DFT results

With r²SCAN, we obtain for CrRh4Ga3 [R-3m] a volume of the unit cell (hexagonal axes, 24 atoms) of 326.6 Å³.